formula & symmetry & system & theory & result \\
\hline
rhombohedral ZrNI (zirconium nitride iodide) & R-3m & - & r2SCAN+rVV10 & atomic volume 21.1 Å^3/atom \\
B1 titanium carbide & - & - & r²SCAN & N(E) within ~0.4 eV of EF 0.140 states/eV per atom; orientationally averaged unscreened plasma frequency 3.835 eV; bulk resistivity × MFP, directional mean 23.14 10⁻¹⁶ Ω m² \\
orthorhombic Dy2Ni2Sn & Immm & (112) slab & PET-MAD (on structures that it relaxed, not DFT) & Ea(N2(g) dissociative adsorption, MLIP//MLIP) 0.07 eV; MLIP activation barrier Ea for dissociation of adsorbed N2 at MLIP-optimized geometries 1.21 eV \\
zinc-blende AlAs & F-43m & +1.5% uniaxial strain along [001] & GGA-PBE & softest optical mode frequency at q = 0 (negative if unstable) 344.1 1/cm \\
monoclinic Tl2AgBiF6 & P21/c & - & r²SCAN & magnetization M 0.00 μB/atom \\
beta-MoB & Cmcm & - & PET-OMAD-S (machine-learned potential) & softest optical mode frequency at q = 0 (negative if unstable) 214.9 1/cm \\
TiSi & - & (010) film, about 8 Å thick, with Zr for the outermost Ti & GGA-PBEsol & work function φ 3.37 eV \\
cubic ZrPtGe & F-43m & ε_biax = +2% in the (111) plane, all other strains zero & GGA-PBEsol & strain energy Es 15.82 meV atom⁻¹; mean in-plane stress σ∥ (positive = tensile) 6.737 GPa \\
C & R-3m & started as R-3m (form 2) & r2SCAN+rVV10 & total-energy difference E − E_P63/mmc 6.70 meV atom⁻¹ \\
tetragonal EuRh5InAs2 & P4/mmm & - & GGA-PBE & atomic volume 17.2 Å^3/atom \\
tetragonal PdSe4Cl2 & I4mm & - & HSE & calculated smallest direct gap 1.04 eV \\
orthorhombic LuAu & Cmcm & - & GGA-PBE & crystallographic density Dx 13.55 g cm⁻³; decomposition energy ΔEd (compound minus competing phases) -84 meV atom⁻¹; E_coh per atom 4.48 eV/atom; D(EF) 0.71 per eV per atom \\